First-principles data

beta-Ba2TiO4, Ba vacancy, Wyckoff 4e, fractional coordinates (0.31, 0.16, 0.07), defect formation energy minimized over allowed chemical potentials by r2SCAN with HSE06 band edges (remark: further charges may be stable) => E_f(q = 0, EF = E_VBM) 3.96 eV, E_f(q = -1, EF = E_VBM) 4.57 eV, E_f(q = -2, EF = E_VBM) 5.96 eV